Simulation summary

Task: estimate the r2SCAN meta-GGA result for molybdenum arsenide (Mo3As) [P4/nmm].
Answer: formation energy 0.0 eV/atom

Q: What does r2SCAN+U give for strontium bismuth chromium oxide (SrBiCr2O6) [P1]?
A: The formation energy is -2.2 eV/atom.